Computed values

[HSE06 hybrid DFT] C5 Hf4 Zr1(001) surface [I4/m, No. 87], d_slab = 9.2 Å: electronic density of states near the Fermi level (within about 0.2 eV) = 0.087 states/eV per atom
[r2SCAN meta-GGA] As1 Pd2 Te1 [P-6m2, No. 187]: electronic density of states near the Fermi level (within about 0.2 eV) = 0.501 states/eV per atom, average Fermi velocity = 5.860 10⁵ m/s, ħω_p (directional average) = 5.817 eV, free-carrier plasma energy in the ab plane = 5.638 eV, Drude plasma energy ħω_p along the c axis = 6.160 eV, mean ρ0 × λ over crystal directions = 10.95 10⁻¹⁶ Ω m²
[HISS] Co8Au [I4/mmm]: electronic density of states near the Fermi level (within about 0.2 eV) = 0.309 states/eV per atom, spin polarization near EF = -41.99 %, maximum site-projected spin moment = 1.943 Bohr magnetons
[HLE17] Pt1 Rh2 Sc3 [P4/mmm, No. 123] (remark: doubtful): electronic density of states near the Fermi level (within about 0.2 eV) = 0.544 states/eV per atom
[SCAN+rVV10] Ag4 Ca2 Ge3 Sc1 [P-4m2, No. 115], in the Ca2ScPd4Ge3 lattice: electronic density of states near the Fermi level (within about 0.2 eV) = 0.375 states/eV per atom
[r2SCAN meta-GGA] TiRuRhAl [F-43m], (110) surface, 6.4 Å film: electronic density of states near the Fermi level (within about 0.2 eV) = 0.603 states/eV per atom
[r2SCAN meta-GGA] Co2 Si2 Ti3 Zr1 [Pm, No. 6], in the ZrTi3Co2Ge2 lattice: electronic density of states near the Fermi level (within about 0.2 eV) = 0.906 states/eV per atom
[BEEF-vdW] ZrHfGe2Sb2 [P4mm]: electronic density of states near the Fermi level (within about 0.2 eV) = 0.362 states/eV per atom
[HSEsol] Cr1 Fe4 Pd1 [F-43m, No. 216]: electronic density of states near the Fermi level (within about 0.2 eV) = 0.232 states/eV per atom, spin polarization near EF = 11.87 %, maximum site-projected spin moment = 3.804 Bohr magnetons
[DFT-LDA] ScAgZnAl [F-43m], (110) surface, 9.1 Å film: electronic density of states near the Fermi level (within about 0.2 eV) = 0.499 states/eV per atom
[revTPSS] As1 K1 La1 [Imm2, No. 44], under 4 GPa pressure: electronic density of states near the Fermi level (within about 0.2 eV) = 0.571 states/eV per atom
[DFT (PBEsol)] MgLu3Rh3Cu2 [Amm2], -0.8% biaxial strain in the (001) plane: electronic density of states near the Fermi level (within about 0.2 eV) = 0.415 states/eV per atom, elastic strain energy = 1.131 meV per atom, average in-plane normal stress (+ tensile, − compressive) = -1.277 GPa
[r²SCAN+SOC] FeB-type HfSi [Pnma]: electronic density of states near the Fermi level (within about 0.2 eV) = 0.186 states/eV per atom
[r2SCAN meta-GGA] BaIrAs2, (001) film, about 11 Å thick (on the ordered crystal's own axes): electronic density of states near the Fermi level (within about 0.2 eV) = 0.550 states/eV per atom
[DFT (PBEsol)] Ni2 Sb1 Ti1 [Fm-3m, No. 225], in the ZrNi2Sb lattice: electronic density of states near the Fermi level (within about 0.2 eV) = 0.599 states/eV per atom, average Fermi velocity = 3.728 10⁵ m/s, maximum site-projected spin moment = 0.000 Bohr magnetons
[DFT (PBEsol)] N1 Sc2 Sn1 [Immm, No. 71]: electronic density of states near the Fermi level (within about 0.2 eV) = 1.260 states/eV per atom, average Fermi velocity = 2.323 10⁵ m/s